Calculated properties

| Compound | Space group | Functional | Result |
|---|---|---|---|
| NaLi2PuCl6 | R3 | r²SCAN+U | electrons per atom (filled shells, Pu 6d) 1.8; electrons per atom (filled shells, Pu 5f) 5.2; band centre from the valence band top (filled shells, Pu 5f) -0.55 eV; electrons per atom (filled shells, Cl 3p) 5.5; band centre from the valence band top (filled shells, Cl 3p) -2.70 eV |
| C₅H₉BrI₅N₅O | No. 2 | r²SCAN+rVV10 | electrons per atom (filled shells, C 2p) 2.1; band centre from the valence band top (filled shells, C 2p) -6.93 eV; electrons per atom (filled shells, H 1s) 0.4; band centre from the valence band top (filled shells, H 1s) -8.21 eV; electrons per atom (filled shells, O 2p) 5.0; band centre from the valence band top (filled shells, O 2p) -5.29 eV |
| BaMgZnGa | R3m | r2SCAN | electrons per atom (filled shells, Ga 4p) 3.5; band centre from the Fermi level (filled shells, Ga 4p) -1.85 eV |
| K₃CsS₂ | No. 115 | r²SCAN+rVV10 | electrons per atom (filled shells, Cs 5p) 5.9; band centre from the valence band top (filled shells, Cs 5p) -8.04 eV; electrons per atom (filled shells, K 3p) 6.0; band centre from the valence band top (filled shells, K 3p) -13.52 eV; electrons per atom (filled shells, S 3p) 5.4; band centre from the valence band top (filled shells, S 3p) -0.48 eV |
| CaReN2 | P4/mmm | r2SCAN | electrons per atom (filled shells, Re 5d) 5.1; band centre from the Fermi level (filled shells, Re 5d) -3.72 eV; electrons per atom (filled shells, N 2p) 4.2; band centre from the Fermi level (filled shells, N 2p) -4.12 eV |
| Rh₅NiCr₆ | No. 71 | r2SCAN | electrons per atom (filled shells, Cr 3d) 4.9; band centre from the Fermi level (filled shells, Cr 3d) -1.97 eV; electrons per atom (filled shells, Ni 3d) 8.8; band centre from the Fermi level (filled shells, Ni 3d) -1.94 eV; electrons per atom (filled shells, Rh 4d) 8.3; band centre from the Fermi level (filled shells, Rh 4d) -2.87 eV |
| Li3MnV(PO4)2F2 | P-1 | r²SCAN+U | electrons per atom (filled shells, Mn 3d) 5.2; band centre from the valence band top (filled shells, Mn 3d) -2.12 eV; electrons per atom (filled shells, V 3d) 3.0; band centre from the valence band top (filled shells, V 3d) -2.48 eV; electrons per atom (filled shells, P 3p) 1.0; band centre from the valence band top (filled shells, P 3p) -6.54 eV |
| Ho₂PmLi₃Te₆ | No. 12 | r²SCAN+rVV10 | electrons per atom (filled shells, Pm 5d) 1.9; electrons per atom (filled shells, Ho 5d) 1.9; electrons per atom (filled shells, Te 5s) 1.7; band centre from the valence band top (filled shells, Te 5s) -10.44 eV; electrons per atom (filled shells, Te 5p) 4.8; band centre from the valence band top (filled shells, Te 5p) -2.02 eV |
| PuMgNa₂S₄ | No. 10 | r2SCAN | electrons per atom (filled shells, Pu 6d) 2.4; electrons per atom (filled shells, Pu 5f) 5.1; band centre from the valence band top (filled shells, Pu 5f) -1.15 eV; electrons per atom (filled shells, S 3p) 4.9; band centre from the valence band top (filled shells, S 3p) -1.83 eV |
| vanadium dioxide fluoride | No. 57 | r²SCAN+rVV10 | electrons per atom (filled shells, V 3d) 2.9; band centre from the valence band top (filled shells, V 3d) -2.97 eV; electrons per atom (filled shells, O 2p) 4.6; band centre from the valence band top (filled shells, O 2p) -1.79 eV; electrons per atom (filled shells, F 2p) 5.5; band centre from the valence band top (filled shells, F 2p) -3.01 eV |
| FrF₅ | No. 15 | r2SCAN | electrons per atom (filled shells, F 2p) 5.1; band centre from the valence band top (filled shells, F 2p) -3.47 eV |
| PdFe₅ | No. 65 | r2SCAN | electrons per atom (filled shells, Fe 3d) 6.7; band centre from the Fermi level (filled shells, Fe 3d) -2.71 eV; electrons per atom (filled shells, Pd 4d) 9.3; band centre from the Fermi level (filled shells, Pd 4d) -4.19 eV |
| TaHfB₃ | No. 63 | r2SCAN | electrons per atom (filled shells, Hf 5d) 3.0; band centre from the Fermi level (filled shells, Hf 5d) -4.33 eV; electrons per atom (filled shells, Ta 5d) 3.9; band centre from the Fermi level (filled shells, Ta 5d) -3.42 eV; electrons per atom (filled shells, B 2p) 2.5; band centre from the Fermi level (filled shells, B 2p) -5.14 eV |
| C₃H₃Cu₃I₃N₃ | No. 62 | r²SCAN+rVV10 | electrons per atom (filled shells, Cu 3d) 9.8; band centre from the valence band top (filled shells, Cu 3d) -1.37 eV; electrons per atom (filled shells, C 2p) 2.2; band centre from the valence band top (filled shells, C 2p) -7.93 eV; electrons per atom (filled shells, N 2p) 3.3; band centre from the valence band top (filled shells, N 2p) -6.65 eV |
| Zr2MnRh | P4/mmm | r2SCAN | electrons per atom (filled shells, Zr 4d) 3.1; band centre from the Fermi level (filled shells, Zr 4d) -2.38 eV; electrons per atom (filled shells, Mn 3d) 5.7; band centre from the Fermi level (filled shells, Mn 3d) -2.35 eV; electrons per atom (filled shells, Rh 4d) 8.3; band centre from the Fermi level (filled shells, Rh 4d) -3.20 eV |
| GaPt₂La | No. 194 | r2SCAN | electrons per atom (filled shells, Ga 4s) 1.2; band centre from the Fermi level (filled shells, Ga 4s) -7.25 eV; electrons per atom (filled shells, Ga 4p) 2.1; band centre from the Fermi level (filled shells, Ga 4p) -3.64 eV |
| Ti5TaIr2 | P-4m2 | r2SCAN | electrons per atom (filled shells, Ti 3d) 2.9; band centre from the Fermi level (filled shells, Ti 3d) -1.47 eV; electrons per atom (filled shells, Ta 5d) 4.1; band centre from the Fermi level (filled shells, Ta 5d) -2.05 eV; electrons per atom (filled shells, Ir 5d) 7.9; band centre from the Fermi level (filled shells, Ir 5d) -3.21 eV |
| C₁₂H₁₈O₂ | No. 2 | r²SCAN+rVV10 | electrons per atom (filled shells, C 2p) 2.9; band centre from the valence band top (filled shells, C 2p) -4.62 eV; electrons per atom (filled shells, H 1s) 0.7; band centre from the valence band top (filled shells, H 1s) -4.82 eV; electrons per atom (filled shells, O 2p) 4.6; band centre from the valence band top (filled shells, O 2p) -3.41 eV |
| C₁₁H₁₄BCoF₄ | No. 9 | r²SCAN+rVV10 | electrons per atom (filled shells, H 1s) 0.7; band centre from the valence band top (filled shells, H 1s) -5.73 eV; electrons per atom (filled shells, F 2p) 5.6; band centre from the valence band top (filled shells, F 2p) -4.20 eV |
| Ir₄TaY₂Ge₃ | No. 115 | r2SCAN | electrons per atom (filled shells, Ge 4s) 1.3; band centre from the Fermi level (filled shells, Ge 4s) -9.88 eV; electrons per atom (filled shells, Ge 4p) 2.9; band centre from the Fermi level (filled shells, Ge 4p) -4.22 eV |
| tantalum(IV) telluride | No. 166 | r²SCAN+rVV10 | electrons per atom (filled shells, Ta 5d) 4.1; band centre from the Fermi level (filled shells, Ta 5d) -2.84 eV; electrons per atom (filled shells, Te 5s) 1.8; band centre from the Fermi level (filled shells, Te 5s) -11.67 eV; electrons per atom (filled shells, Te 5p) 4.2; band centre from the Fermi level (filled shells, Te 5p) -3.38 eV |
| ZnRh₂Ca₃ | No. 167 | r2SCAN | electrons per atom (filled shells, Rh 4d) 9.0; band centre from the Fermi level (filled shells, Rh 4d) -1.83 eV; electrons per atom (filled shells, Zn 3d) 10; band centre from the Fermi level (filled shells, Zn 3d) -7.30 eV |
| C18H26F12HgN2P2S2 | P-1 | r²SCAN+rVV10 | electrons per atom (filled shells, F 2p) 5.6; band centre from the valence band top (filled shells, F 2p) -5.05 eV |
| Zn₄Ca₃Si₄ | No. 71 | r2SCAN | electrons per atom (filled shells, Zn 3d) 10; band centre from the Fermi level (filled shells, Zn 3d) -8.09 eV; electrons per atom (filled shells, Si 3p) 4.0; band centre from the Fermi level (filled shells, Si 3p) -2.99 eV |
| Ni₉TiSi₂ | No. 123 | r2SCAN | electrons per atom (filled shells, Ti 3d) 3.0; band centre from the Fermi level (filled shells, Ti 3d) -2.85 eV; electrons per atom (filled shells, Ni 3d) 8.9; band centre from the Fermi level (filled shells, Ni 3d) -2.17 eV; electrons per atom (filled shells, Si 3p) 3.0; band centre from the Fermi level (filled shells, Si 3p) -5.11 eV |
| C₈H₁₀Br₂MnN₄O₂ | No. 15 | r²SCAN+rVV10 | electrons per atom (filled shells, Mn 3d) 5.2; band centre from the valence band top (filled shells, Mn 3d) -1.96 eV; electrons per atom (filled shells, C 2p) 2.3; band centre from the valence band top (filled shells, C 2p) -6.23 eV; electrons per atom (filled shells, O 2p) 5.0; band centre from the valence band top (filled shells, O 2p) -4.55 eV |
| FeLa₃Sb | No. 221 | r²SCAN+rVV10 | electrons per atom (filled shells, La 5d) 2.3; band centre from the Fermi level (filled shells, La 5d) -2.25 eV; electrons per atom (filled shells, La 4f) 0.2; band centre from the Fermi level (filled shells, La 4f) -1.57 eV; electrons per atom (filled shells, Fe 3d) 7.0; band centre from the Fermi level (filled shells, Fe 3d) -2.03 eV |
| Co₄BaSb₂O₁₂ | No. 87 | r²SCAN+U | electrons per atom (filled shells, Ba 5p) 5.9; band centre from the valence band top (filled shells, Ba 5p) -11.10 eV; electrons per atom (filled shells, Co 3d) 7.1; band centre from the valence band top (filled shells, Co 3d) -2.16 eV; electrons per atom (filled shells, Sb 5s) 0.7; band centre from the valence band top (filled shells, Sb 5s) -8.20 eV |
| AlLa₂Ge₂ | No. 15 | r2SCAN | electrons per atom (filled shells, La 5d) 2.2; band centre from the Fermi level (filled shells, La 5d) -2.02 eV; electrons per atom (filled shells, La 4f) 0.2; band centre from the Fermi level (filled shells, La 4f) -1.50 eV; electrons per atom (filled shells, Al 3p) 1.9; band centre from the Fermi level (filled shells, Al 3p) -3.16 eV |
| TaNbWMn | F-43m | r2SCAN | electrons per atom (filled shells, Ta 5d) 4.0; band centre from the Fermi level (filled shells, Ta 5d) -2.30 eV; electrons per atom (filled shells, Nb 4d) 4.3; band centre from the Fermi level (filled shells, Nb 4d) -2.37 eV; electrons per atom (filled shells, W 5d) 5.1; band centre from the Fermi level (filled shells, W 5d) -2.13 eV |
| Pt₅Pd₂Ti₂ | No. 12 | r2SCAN | electrons per atom (filled shells, Ti 3d) 2.7; band centre from the Fermi level (filled shells, Ti 3d) -2.60 eV; electrons per atom (filled shells, Pd 4d) 9.2; band centre from the Fermi level (filled shells, Pd 4d) -3.21 eV; electrons per atom (filled shells, Pt 5d) 9.0; band centre from the Fermi level (filled shells, Pt 5d) -3.48 eV |
| BiIn₄Au₃Ba₂ | No. 115 | r2SCAN | electrons per atom (filled shells, Ba 5p) 6.0; band centre from the Fermi level (filled shells, Ba 5p) -13.97 eV; electrons per atom (filled shells, Au 5d) 9.7; band centre from the Fermi level (filled shells, Au 5d) -4.59 eV; electrons per atom (filled shells, In 5s) 1.4; band centre from the Fermi level (filled shells, In 5s) -5.32 eV |